Simulation summary

formula  space group  method  result
Gd3Pt2AuIn3  P-62m  PBEsol+U  unit cell volume 196.9 Å³; number of formula units Z 1
K2VW3O12  C2/m  r²SCAN+U  cell volume 527.4 Å³; number of formula units Z 2
Sc3CoPt2  P4/mmm  r2SCAN meta-GGA  volume of the conventional unit cell 102.5 Å³; number of formula units Z 1; volume per atom 17.09 Å³
Sb2Se3  P21/m  DFT (PBEsol)  volume of the unit cell 284.3 Å³; number of atoms in the cell 10
MoCu2  C2/c  SOGGA  volume of the unit cell (Z = 4) 152.5 Å³
HfPtSi  Pnma  PET-OMat-S (machine-learned potential)  cell volume (12 atoms) 194.4 Å³
chalcopyrite LiGaTe2  I-42d  revPBE+D3  volume of the unit cell (16 atoms) 452.6 Å³
ZrICl  R3m  HSE06+D3  conventional cell volume (hexagonal axes) 219.0 Å³; number of formula units Z 3
CaSnS2  P4/mmm  r2SCAN meta-GGA  unit-cell volume (4 atoms) 95.45 Å³; volume per atom 23.86 Å³
In3ClF2  P4/nmm  r²SCAN+rVV10  volume of the unit cell 267.7 Å³; number of atoms in the cell 12; volume per atom 22.31 Å³
InScO3  R3m  SevenNet-l3i5+D3(BJ) (machine-learned potential)  unit-cell volume (hexagonal axes, 15 atoms) 195.4 Å³; volume per atom 13.03 Å³
ordered Ti0.5Zr0.5O2  R-3m  MACE-MPA-0+D3(BJ) (machine-learned potential)  unit cell volume (hexagonal axes, 18 atoms) 184.5 Å³